DFT results

| compound | symmetry | functional | result |
|---|---|---|---|
| bcc elemental iron | - | optB86b-vdW | unit cell volume (2 atoms) 22.08 Å³ |
| MnB2SiO6 | R-3, no. 148 | DFT-PBEsol | cell volume (hexagonal axes) 258.2 Å³; number of atoms in the cell 30 |
| SiP2O7 (silicon diphosphate) | P63/m, no. 176 | DFT-r2SCAN | unit cell volume (Z = 2) 231.4 Å³ |
| V3Mn5Si16 | I4/mmm, no. 139 | DFT-r2SCAN | unit-cell volume 568.3 Å³; number of formula units Z 2; volume per atom 11.84 Å³ |
| Ti3IrO8 | P-421m | r²SCAN+U | cell volume (Z = 2) 253.7 Å³ |
| TaW | Cmmm, no. 65 | PW91 | unit cell volume 68.06 Å³; number of atoms in the cell 4 |
| Sn2S3Se | Pmn21 | HSE06+D3(BJ) | volume of the conventional unit cell (12 atoms) 271.0 Å³ |
| LaInGe | C2/m, no. 12 | DFT-PBEsol | volume of the unit cell 297.7 Å³; number of formula units Z 4 |
| Au5Cu | P-3m1, no. 164 | EAM (force field) | cell volume V (6 atoms) 97.42 Å³; volume per atom 16.24 Å³ |
| Sr3AuPO2 | P3m1, no. 156 | DFT-r2SCAN | conventional cell volume (Z = 11) 1683 Å³ |
| zinc-blende beryllium telluride | - | GFN1-xTB (tight binding) | volume of the conventional unit cell 171.4 Å³; number of formula units Z 4 |
| Ga5In2As4Sb3 | R3m, no. 160 | SevenNet-l3i5 (machine-learned potential) | unit-cell volume (hexagonal axes) 1175 Å³; number of formula units Z 3 |
| Cs2CuH4 | I4/mmm, no. 139 | DFT-PBEsol | unit cell volume 317.5 Å³; number of formula units Z 2 |
| W2Mo | P-3m1, no. 164 | DFT-PBE | volume of the unit cell (3 atoms) 48.16 Å³ |
| alpha-Ti3C2Al | - | DFT-PBEsol | unit cell volume 149.1 Å³; number of atoms in the cell 12 |
| Ca2Ir4ZnPb3 | P-4m2, no. 115 | DFT-HSE06 | unit cell volume (10 atoms) 214.9 Å³ |
| Li3MgBeAl7Sb4Te8 | P1, no. 1 | r²SCAN+rVV10 | unit cell volume (24 atoms) 697.7 Å³; volume per atom 29.07 Å³ |
| PtPdAgGa | Cmm2 | BEEF-vdW | unit cell volume (Z = 2) 129.0 Å³ |
| MgSnPbTe3 | Imm2, no. 44 | PET-OMAD-S (machine-learned potential) | unit-cell volume (12 atoms) 362.2 Å³ |
| Pb2Sc2S3Po2 | P-3m1, no. 164 | rVV10 | volume of the unit cell (9 atoms) 248.4 Å³; volume per atom 27.60 Å³ |
| Mn3PdF8 | Cmmm, no. 65 | r²SCAN+U | unit cell volume (Z = 2) 320.9 Å³; volume per atom 13.37 Å³ |
| Pt12Si5P | P4/mmm, no. 123 | DFT-r2SCAN | volume of the unit cell 278.5 Å³; number of formula units Z 1 |
| Pb3GeTe4 | P4/mmm, no. 123 | DFT-r2SCAN | conventional cell volume (Z = 1) 264.1 Å³ |
| KRb2Cu3AsP | R3m, no. 160 | DFT (LDA) | volume of the unit cell (hexagonal axes) 569.9 Å³; number of atoms in the cell 24 |
| Rb2ZrClI3Br2 | Cm | DFT-HSE06 | unit-cell volume 737.9 Å³; number of formula units Z 2 |
| Cu2NiSn | Cmcm | SevenNet-0 (machine-learned potential) | unit-cell volume 220.5 Å³; number of formula units Z 4 |
| SmFeC2 | Amm2, no. 38 | DFT-r2SCAN | unit-cell volume (8 atoms) 104.8 Å³ |
| CoGeNS2 | Pca21, no. 29 | r²SCAN+rVV10 | unit-cell volume (40 atoms) 672.8 Å³; volume per atom 16.82 Å³ |
| YSc3AlN5 | Cm | SCAN | conventional cell volume (20 atoms) 231.8 Å³ |
| AuScO2 | R-3m, no. 166 | DFT-r2SCAN | unit cell volume (hexagonal axes) 165.6 Å³; number of formula units Z 3 |
| Nb4N4S3O | P1 | r²SCAN+D3(BJ)-ATM | volume of the conventional unit cell 163.0 Å³; number of atoms in the cell 12 |
| Al2PBi | R3m, no. 160 | DFT-PBE | unit-cell volume (hexagonal axes, 12 atoms) 318.3 Å³ |